Simulation summary

We ran HISS on Zn2AuCa2 (Immm, #71) and found that its lowest Γ-point phonon frequency excluding acoustic modes (imaginary reported as negative) is 58.85 1/cm.
We ran r²SCAN on RhMo2Nb2Ta (I4mm, #107) (at 8 GPa) and found that its lowest Γ-point phonon frequency excluding acoustic modes (imaginary reported as negative) is 75.93 1/cm.
When Ca2AsPS6 (R3, #146) (-1% biaxial strain in the (0001) plane) is calculated with MACE-MPA-0+D3(BJ) (machine-learned potential), the lowest Γ-point phonon frequency excluding acoustic modes (imaginary reported as negative) is 58.18 1/cm.
We ran GGA-PBEsol on ordered Ba0.75Sr0.25O (Pm-3m, #221) (+3% shear strain between [110] and [001]) and found that its lowest Γ-point phonon frequency excluding acoustic modes (imaginary reported as negative) is -92.15 1/cm, its mean high-frequency relative permittivity is 4.198 and its long-wavelength refractive index n_∞ averaged over polarisation directions is 2.049.
When C3IN (P21/m, #11) (at 1.5 GPa) is calculated with r²SCAN+D3(BJ), the lowest Γ-point phonon frequency excluding acoustic modes (imaginary reported as negative) is 44.84 1/cm.
When MgRb2GeTe4 (I-42m, #121) (-0.8% biaxial strain in the (100) plane) is calculated with r²SCAN, the lowest Γ-point phonon frequency excluding acoustic modes (imaginary reported as negative) is 47.72 1/cm.
When CaLaRhPt (Amm2) (on the lattice of CaLaRhNi) is calculated with r²SCAN, the lowest Γ-point phonon frequency excluding acoustic modes (imaginary reported as negative) is 69.26 1/cm.
We ran optB88-vdW on SnAs2Te4 (R-3m, #166) and found that its lowest Γ-point phonon frequency excluding acoustic modes (imaginary reported as negative) is -42.27 1/cm.
We ran r²SCAN on CaF2-type Al2Pt and found that its lowest Γ-point phonon frequency excluding acoustic modes (imaginary reported as negative) is 237.9 1/cm.
We ran r²SCAN on AgCu4Au (F-43m, #216) (on the lattice of AuCu4In) and found that its lowest Γ-point phonon frequency excluding acoustic modes (imaginary reported as negative) is 66.18 1/cm.
We ran optB88-vdW on CdSbI (P21/m, #11) and found that its lowest Γ-point phonon frequency excluding acoustic modes (imaginary reported as negative) is 17.51 1/cm.
When Au2CuAsTe4 (I-42m, #121) is calculated with MACE-MPA-0 (machine-learned potential), the lowest Γ-point phonon frequency excluding acoustic modes (imaginary reported as negative) is 26.01 1/cm.
We ran PET-OMat-S (machine-learned potential) on Bi2ZnK2Na2 (R-3m, #166) and found that its lowest Γ-point phonon frequency excluding acoustic modes (imaginary reported as negative) is 11.41 1/cm.
When GaNiPd (P4/nmm, #129) is calculated with PET-OMat-S (machine-learned potential), the lowest Γ-point phonon frequency excluding acoustic modes (imaginary reported as negative) is 76.25 1/cm.
When HgBa2 (I4/mmm, #139) is calculated with HSE, the lowest Γ-point phonon frequency excluding acoustic modes (imaginary reported as negative) is 54.03 1/cm.
We ran GGA-PBEsol on In3AlAs4 (R3m) (+2.4% uniaxial strain along [11-20], other dimensions held) and found that its lowest Γ-point phonon frequency excluding acoustic modes (imaginary reported as negative) is 36.04 1/cm.